Q: What does r2SCAN+rVV10 give for Na4YbSi2Te6 in C2, #5?
A: The E_form is -0.92 eV per atom.

Task: estimate the r2SCAN result for CaPt5As2 in Immm, #71.
Answer: average interband ε₂ between 800 and 2500 nm 35

Task: estimate the r2SCAN result for Pd8Cu2Sn in C2/m, #12.
Answer: optical dielectric constant (real part, 633 nm) -9.2 and imaginary relative permittivity (2nk) at 633 nm 19

Q: What does r2SCAN give for SrRuGe3 in I4mm?
A: The perceptual lightness L* is 80, the CIE a* is 2, the color parameter b* is 13 and the C* (CIELAB color) is 13.

Q: What does LDA give for ordered Cd0.25Hg0.75S0.75Se0.25 in R3m, #160?
A: The E_form is -0.34 eV per atom.

Q: What does r2SCAN+U give for VSb2O5 in Pnma?
A: The V phonon band center is 356 1/cm, the Sb phonon band center is 159 1/cm and the O phonon band center is 430 1/cm.

Q: What does r2SCAN+rVV10 give for the (10-10) surface of AlP3O6F6 in R-3c?
A: The surface energy is 0.05 J/m^2.

Q: What does r2SCAN give for La6Mg5Bi in Cmmm, #65?
A: The distance between the nearest lanthanum and magnesium atoms is 3.34 Å and the distance between the nearest lanthanum and bismuth atoms is 3.43 Å.

Task: estimate the r2SCAN result for RbLu(SO4)2 in P2/c, #13.
Answer: electronic part of the relative permittivity (ε_el) 2.57, ionic contribution to the dielectric constant 3.90, refractive index 1.60, Δn 0.075, sub-bandgap reflectance 0.054 and electronic polarizability α_e 13.9 Å³ per formula unit

Q: What does r2SCAN give for Co0.71Ta0.2Hf0.09 glass (remark: a learned potential made the glass; this method failed its lab check)?
A: The lattice component of the thermal conductivity at 300 K is 0.58 W/m-K.

Task: estimate the M05 result for KNiSbBr2Cl4 in C2, #5.
Answer: theoretical VBM–CBM gap 3.56 eV

Task: estimate the r2SCAN with HSE06 band edges result for the Si_{Ga} defect in Lu5GaS9 in P-1, #2 (defect formation energy minimized over growth conditions).
Answer: energy of defect formation with the Fermi level at the gap centre -0.02 eV